Computed values

compound; symmetry; theory; result
In4Al3P4Sb3; R3m; MACE-MPA-0 (machine-learned potential); volume of the unit cell (hexagonal axes, 42 atoms) 1162 Å³
BaSrSn; F-43m; PET-OMat-S (machine-learned potential); "volume of the unit cell 561.2 Å³; number of formula units Z 4"
ScCuGe2; P4/nmm; r2SCAN meta-GGA; "volume of the unit cell 132.6 Å³; number of atoms in the cell 8"
BeTe; R-3m; PET-OMat-S+D3(BJ) (machine-learned potential); "volume of the unit cell (hexagonal axes) 265.1 Å³; number of atoms in the cell 12"
LiBeBO3; P21; r2SCAN meta-GGA; "volume of the unit cell 85.32 Å³; number of atoms in the cell 12"
Sc3RhO6; R-3; r2SCAN+rVV10; "volume of the unit cell (hexagonal axes) 691.8 Å³; number of formula units Z 6"
YScO3; R-3; MACE-MPA-0 (machine-learned potential); "volume of the unit cell (hexagonal axes) 400.5 Å³; number of atoms in the cell 30; volume per atom 13.35 Å³"
TiAlN2; P3m1; r2SCAN meta-GGA; "volume of the unit cell (Z = 1) 45.45 Å³; volume per atom 11.36 Å³"